First-principles data

Task: estimate the DFT (PBE) result for face-centered cubic Au.
Answer: cell volume (4 atoms) 72.74 Å³

Q: What does Stillinger-Weber (force field) give for orthorhombic ordered CdS₀.₆Se₀.₂Te₀.₂ (Imm2, #44)?
A: The cell volume V (20 atoms) is 541.0 Å³ and the volume per atom is 27.05 Å³.